DFT results

r2SCAN + SOC gives tetragonal Cu2WTe4 (I-42m) a r2SCAN Eg w/ SOC of 0.64 eV.
r2SCAN gives BaCa2(PO4)2 (R-3) an ωLO,max of 1118 cm^-1.
r2SCAN gives Zr2Cu3AuAl2 (P3m1) a Zr 4d partial density of states at the Fermi level per eV per Zr atom of 0.80, a Cu 3d partial density of states at the Fermi level per eV per Cu atom of 0.10, an Au 5d partial density of states at the Fermi level per eV per Au atom of 0.12 and an Al 3p partial density of states at the Fermi level per eV per Al atom of 0.37.
r2SCAN gives orthorhombic Co2Pd (Pnma) a saturation magnetic polarisation Js of 1.31 T and a spin polarization ratio at the Fermi level of -57 %.
r2SCAN gives hexagonal CaMg7 (P-6m2) an ε2^inter(0.5 eV) of 264, an ε2^inter(0.75 eV) of 92, an ε2^inter(1 eV) of 45, an ε2^inter(1.25 eV) of 28, an ε2^inter(1.5 eV) of 16 and an ε2^inter(2 eV) of 6.4.
r2SCAN+D4 predicts that tetragonal YbAu2(110) surface (I4/mmm) (12.9 Å film) has a vacuum work function of 3.40 eV.
r2SCAN predicts that monoclinic Mg8Pt2Ge (C2/m) has a real part ε1 of the complex permittivity for 633 nm light of -9.3 and an imaginary permittivity ε″ at 633 nm of 21.
r2SCAN+U predicts that triclinic Li4Cr3Sn2V3O16 (P1) has a formation energy relative to the convex hull of 10 meV per atom, a ρ of 4.81 g/cm^3 and a DFT+SOC formation energy of -2.342 eV per atom.
r2SCAN predicts that tetragonal V4W3Fe (P4/mmm) has a DOS at EF with SOC of 0.53 per eV per atom and a cohesive energy including spin-orbit coupling of 5.80 eV per atom.
r2SCAN gives trigonal Ni9Ge2Si (P-3m1) a ρ of 8.93 g/cm^3, an energy relative to competing phases of 80 meV per atom, a cohesive energy per atom of 4.75 eV per atom and an electronic density of states at the Fermi level N(EF) of 0.64 per eV per atom.
r2SCAN predicts that cubic Zr3Pt (Pm-3n) has a ħω_p (intraband, unscreened) of 3.88 eV, a ħω of the lowest plasmon of 12.93 eV, a −ε′/ε″ (633 nm) of 0.28, a solar energy absorption of an opaque layer of 34 %, a visible light transmittance of a 10 nm film of 16 % and a mean interband ε″ (800–2500 nm) of 52.
HSE06 + SOC predicts that electron transport in orthorhombic SrZnO2 (Pna2_1) has a Seebeck coefficient at 600 K and a carrier concentration of 1e+18 cm⁻³ of -454 μV K⁻¹, a Seebeck coefficient at 600 K and a carrier concentration of 1e+19 cm⁻³ of -260 μV K⁻¹ and a Seebeck coefficient at 600 K and a carrier concentration of 1e+20 cm⁻³ of -97 μV K⁻¹.
r2SCAN predicts that orthorhombic Ba2SrO3 (Immm) has a B0 of 80 GPa.
r2SCAN predicts that Mg2Sb (I4/mmm) has a ħω_p (intraband, unscreened) of 3.14 eV, a lowest principal unscreened plasma frequency of 2.53 eV, a ħω of the lowest plasmon of 0.71 eV, a threshold photon energy ħω_ib for interband absorption of 1.00 eV, an extent of the optically clear region above the plasmon energy of 0.29 eV and a solar energy absorption of an opaque layer of 52 %.
rVV10 predicts that trigonal V3ZrS5Te3 (P3m1) (on the lattice of Hf3ZrS5Te3) has a calculated band gap Eg of 0.00 eV.
r2SCAN with HSE06 band edges predicts that N replacing O in orthorhombic BaSO4 (Pnma) (site 4c at 0.41 0.25 0.89) has a zero-phonon line for electron capture in charge state 0 of 5.15 eV, a lattice relaxation energy for electron capture by the 0 charge state of 1.71 eV, a ⟨ħω⟩ (e⁻ capture, initial q = 0) of 81 meV, a vertical emission energy for radiative electron capture by the 0 state of 3.44 eV and a photoluminescence linewidth at 300 K for recombination of a conduction-band electron with the defect in charge state 0 of 0.92 eV.